Simulation summary

According to r²SCAN, TbYbS3 (space group Cmcm) (remark: 4f levels left out) has an energy above the convex hull of 34 meV per atom, a density of 6.36 g/cc, a total magnetization excluding the 4f moments of terbium of 0.00 μB per formula unit and a ΔHf (incl. SOC) of -2.221 eV/atom.
According to r²SCAN, Sc2PmLi3S6 (space group C2/m) (remark: 4f levels left out) has an energy above the convex hull of 18 meV per atom and a density of 3.22 g/cc.
According to r²SCAN, ZrSc3Li3Se8 (space group R-3m) has an energy above the convex hull of 4 meV per atom, a cohesive energy of the solid of 4.62 eV/atom and a density of 4.41 g/cc.
At the r²SCAN+rVV10 level, AlSiTe (space group R-3m) shows an energy above the convex hull of 0.0 meV per atom, a cohesive energy of the solid of 3.98 eV/atom, a density of 3.73 g/cc and a ΔHf (incl. SOC) of -0.288 eV/atom.
According to r²SCAN+U+rVV10, MoSeCl3 (space group C2/c) has an energy above the convex hull of 168 meV per atom and a density of 3.78 g/cc.
According to r²SCAN, K2BO3 (space group P6_3/mmc) has an energy above the convex hull of 68 meV per atom, a cohesive energy of the solid of 4.74 eV/atom and a density of 2.20 g/cc.
At the r²SCAN+U+rVV10 level, MnPoI6 (space group P-31m) shows an energy above the convex hull of 34 meV per atom, a density of 5.22 g/cc and a ΔHf (incl. SOC) of -0.374 eV/atom.
At the r²SCAN level, CsRbHfO3 (space group Cmcm) shows an energy above the convex hull of 20 meV per atom, a cohesive energy of the solid of 5.40 eV/atom, a density of 5.75 g/cc and a ΔHf (incl. SOC) of -2.682 eV/atom.
At the r²SCAN level, Rb3HoEr2O6 (space group C2/m) (remark: 4f levels left out) shows an energy above the convex hull of 0.0 meV per atom and a density of 7.07 g/cc.
According to r²SCAN+U, CrMgSi2O6 (space group Pbca) has an energy above the convex hull of 38 meV per atom and a density of 3.50 g/cc.
According to r²SCAN+U+rVV10, WHBr6 (space group P-1) has an energy above the convex hull of 23 meV per atom and a density of 5.06 g/cc.
According to r²SCAN+U+rVV10, O3-nickel(IV) oxide has an energy above the convex hull of 156 meV per atom and a density of 5.17 g/cc.
At the r²SCAN level, PuInRb2O6 (space group Fm-3m) shows an energy above the convex hull of 31 meV per atom, a cohesive energy of the solid of 4.57 eV/atom, a density of 6.99 g/cc and a ΔHf (incl. SOC) of -2.215 eV/atom.
At the r²SCAN level, NaSmS2 (space group R-3m) (remark: 4f levels left out) shows an energy above the convex hull of 0.0 meV per atom and a density of 4.16 g/cc.
At the r²SCAN+U level, Na2CuV2O4F6·2H2O (space group P21/c) shows an energy above the convex hull of 0.0 meV per atom and a density of 3.24 g/cc.
At the r²SCAN+rVV10 level, C14H6Cl2CuN2O8 (space group P-1) shows an energy above the convex hull of 443 meV per atom, a cohesive energy of the solid of 5.15 eV/atom and a density of 1.95 g/cc.